- CaY4Si3O13 (space group P6_3): r2SCAN volume of the unit cell (Z = 2) 513.7 Å³
- CsNb2PS10 (space group Pc): r²SCAN+rVV10 volume of the unit cell (56 atoms) 1362 Å³, volume per atom 24.32 Å³